Computed values

| Formula | Space group | Functional | Remark | Result |
|---|---|---|---|---|
| Na4CoO4 | P-1, No. 2 | r2SCAN+U | - | average on-site plus induced spin moment μs per Co 5 Bohr magnetons |
| Rb3Fe2Cl8 | C2/m, No. 12 | r2SCAN meta-GGA | - | average on-site plus induced spin moment μs per Fe 4.48 Bohr magnetons |
| YCr2C2 | Fddd, No. 70 | r2SCAN meta-GGA | With all its spins parallel, the crystal lies 48 meV per spin above this order in r2SCAN, which is far more than in the model. So its spins don't follow the model, and none of these values can be relied on | average on-site plus induced spin moment μs per Cr 1.44 Bohr magnetons |
| Sr2FeAlO6 | P4/mmm, No. 123 | r2SCAN meta-GGA | - | average on-site plus induced spin moment μs per Fe 3.72 Bohr magnetons |
| Ca4FeGa3O10 | P2_1/c, No. 14 | r2SCAN meta-GGA | - | average on-site plus induced spin moment μs per Fe 4.95 Bohr magnetons |
| Y2MgFe | P4/mmm, No. 123 | r2SCAN meta-GGA | - | average on-site plus induced spin moment μs per Fe 1.81 Bohr magnetons |
| Sr2YCo2GaO7 | Ima2, No. 46 | r2SCAN meta-GGA | - | average on-site plus induced spin moment μs per Co 2.84 Bohr magnetons |
| CoMn4O8 | R-3m, No. 166 | r2SCAN meta-GGA | - | average on-site plus induced spin moment μs per Co 2.88 Bohr magnetons |
| AgCrZrS4 | P2/m, No. 10 | r2SCAN meta-GGA | - | average on-site plus induced spin moment μs per Cr 3 Bohr magnetons |
| cubic MnZrF6 | Fm-3m, No. 225 | r2SCAN+U | - | average on-site plus induced spin moment μs per Mn 5 Bohr magnetons |
| K2ReBr2Cl4 | C2/m, No. 12 | r2SCAN+rVV10 | - | average on-site plus induced spin moment μs per Re 3 Bohr magnetons |
| Ba2LaPdO6 | Fm-3m, No. 225 | r2SCAN meta-GGA | - | average on-site plus induced spin moment μs per Pd 1 Bohr magnetons |
| Cs3Rb2IrO6 | C2/m | r2SCAN meta-GGA | - | average on-site plus induced spin moment μs per Ir 1.97 Bohr magnetons |
| In2VO5 | Pna2_1, No. 33 | r2SCAN+U | - | average on-site plus induced spin moment μs per V 1 Bohr magnetons |
| K2CrO3 | C2/c, No. 15 | r2SCAN+U | - | average on-site plus induced spin moment μs per Cr 2 Bohr magnetons |
| LiNiO2 | C2/m, No. 12 | r2SCAN+U | - | average on-site plus induced spin moment μs per Ni 1 Bohr magnetons |
| Ca2EuSbBr3 | P4/mmm, No. 123 | r2SCAN+U | - | average on-site plus induced spin moment μs per Eu 6.98 Bohr magnetons |
| Na3Ni2FeO6 | C2/m, No. 12 | r2SCAN+U | - | average on-site plus induced spin moment μs per Ni 1 Bohr magnetons; average on-site plus induced spin moment μs per Fe 5 Bohr magnetons |
| Tutton salt Cs2Mn(SeO4)2·6H2O | - | r2SCAN+U | - | average on-site plus induced spin moment μs per Mn 5 Bohr magnetons |
| FrCrF4 | P-62m, No. 189 | r2SCAN+U | - | average on-site plus induced spin moment μs per Cr 3 Bohr magnetons |
| Cs4CoCl6 | Cc, No. 9 | r2SCAN+U+rVV10 | - | average on-site plus induced spin moment μs per Co 3 Bohr magnetons |
| CsCaFe2Cl8 | C2/m, No. 12 | r2SCAN meta-GGA | - | average on-site plus induced spin moment μs per Fe 4.49 Bohr magnetons |
| CaEu(OH)2Br2 | P3m1, No. 156 | r2SCAN+U | - | average on-site plus induced spin moment μs per Eu 6.99 Bohr magnetons |
| MnIn2HfO6 | R3, No. 146 | r2SCAN+U | - | average on-site plus induced spin moment μs per Mn 5 Bohr magnetons |